First-principles data

Calculations on ZnTeO4 (Pnma) with DFT-PBE yield a volume of the unit cell (24 atoms) of 338.1 Å³.

With DFT-r2SCAN, we obtain for Li6ScAl2 (P-3m1) a volume of the unit cell of 154.3 Å³, a number of formula units Z of 1 and a volume per atom of 17.15 Å³.

Calculations on PuGa (I4/mmm) with DFT-PBEsol yield a volume of the unit cell of 327.5 Å³ and a number of atoms in the cell of 16.

Calculations on MnPt5Co6 (Cmmm) with PET-OMat-S (machine-learned potential) yield a volume of the unit cell (24 atoms) of 299.9 Å³.